crystal	space group	theory	result
ZnSc₁₂N₁₃	I4/m	r2SCAN	conventional cell volume 588.1 Å³; number of formula units Z 2; volume per atom 11.31 Å³
InNbO₄	I4₁/a	BEEF-vdW	conventional cell volume (Z = 4) 290.2 Å³; volume per atom 12.09 Å³
Lu₅YN₄	R3̄m	PBEsol	conventional cell volume (hexagonal axes) 487.2 Å³; number of formula units Z 3
Zr4MoGe3	I4/mcm	HSE06	conventional cell volume (32 atoms) 585.4 Å³; volume per atom 18.29 Å³
HfV₂SiC₄	P3m1	PBEsol	conventional cell volume (Z = 1) 94.72 Å³
LiNbOsPb	F4̄3m	SevenNet-l3i5+D3(BJ) (machine-learned potential)	conventional cell volume 265.1 Å³; number of formula units Z 4; volume per atom 16.57 Å³
SrIrPdGa2	I-4m2	PBEsol	conventional cell volume (Z = 2) 189.6 Å³; volume per atom 18.96 Å³
Ti₄Mo₅	Fmmm	r2SCAN	conventional cell volume (Z = 4) 574.6 Å³; volume per atom 15.96 Å³
Mg₄NiGa	C2/c	r2SCAN	conventional cell volume 452.9 Å³; number of atoms in the cell 24; volume per atom 18.87 Å³
Ir₂Si	Pnma	MACE-MPA-0 (machine-learned potential)	conventional cell volume 163.3 Å³; number of formula units Z 4
Nb₂NiGe₂	C2/m	r2SCAN	conventional cell volume 302.6 Å³; number of formula units Z 4; volume per atom 15.13 Å³
Ti2PtNiSi4	Pm	PET-OMat-S (machine-learned potential)	conventional cell volume 116.4 Å³; number of formula units Z 1
ordered K₀.₂₅Na₁.₇₅Se	P4̄3m	PBEsol	conventional cell volume 327.5 Å³; number of atoms in the cell 12
In2AlGaO6	R3	revPBE	conventional cell volume (hexagonal axes) 339.2 Å³; number of formula units Z 3; volume per atom 11.31 Å³
Hg₂STe	R3m	PBE	conventional cell volume (hexagonal axes) 385.6 Å³; number of formula units Z 3
Ga₂AlAs₃	P3m1	r²SCAN+D4	conventional cell volume (6 atoms) 135.3 Å³; volume per atom 22.55 Å³